First-principles data

GaTiO3 in #29; r2SCAN+U; unit cell volume: 980.8 Å³; number of formula units Z: 16
LuThIr4 in #216; r2SCAN; volume of the conventional unit cell: 436.3 Å³; number of formula units Z: 4
Cs2AgBiBr6 in P4/mmm; PET-OMAD-S (machine-learned potential); unit-cell volume (10 atoms): 362.5 Å³; volume per atom: 36.25 Å³
Hg2Mg2SeTe3 in P3m1; r2SCAN-L; conventional cell volume: 266.7 Å³; number of atoms in the cell: 8; volume per atom: 33.34 Å³
NdScSi in #139; PBEsol; unit-cell volume: 279.7 Å³; number of formula units Z: 4; volume per atom: 23.31 Å³
Zr3Rh2PdAl3 in #189; MS-PBEl; volume of the conventional unit cell: 156.1 Å³; number of formula units Z: 1; volume per atom: 17.34 Å³
Hg6S2Te3Se in #1; r2SCAN; cell volume V: 373.0 Å³; number of atoms in the cell: 12
Ir3Zn in #194; r2SCAN; unit cell volume: 112.7 Å³; number of atoms in the cell: 8; volume per atom: 14.09 Å³
Ba2Ag2Al in Immm; TM; unit cell volume: 289.2 Å³; number of atoms in the cell: 10
ordered Ba1.5Sr1.5BeO4 in #174; r2SCAN; unit cell volume: 267.7 Å³; number of atoms in the cell: 16
MnIrSn in #216; vdW-DF-cx; unit-cell volume (Z = 4): 224.4 Å³
Ba2B6O9(OH)4 in #4; r2SCAN+rVV10; volume of the unit cell: 487.5 Å³; number of formula units Z: 2
MgIn3 in #139; PBE; unit cell volume (8 atoms): 203.6 Å³
Ba2CaS3 in #164; SevenNet-l3i5 (machine-learned potential); unit-cell volume (Z = 1): 180.1 Å³
Y2O2IBr in #12; MACE-MPA-0+D3(BJ) (machine-learned potential); conventional cell volume: 534.1 Å³; number of formula units Z: 4
Pb4Nb2O9 in #164; MACE-MPA-0 (machine-learned potential); unit cell volume (15 atoms): 248.6 Å³; volume per atom: 16.57 Å³